Simulation summary

r²SCAN predicts that intermetallic Ti₂RhPt in P4/mmm has a N(E_F) of 0.72 per eV per atom.
PET-MAD-S 1.6 (machine-learned potential) gives intermetallic La₃Cu₂Ga₄ in C2/m a ΔE_f of -0.61 eV per atom.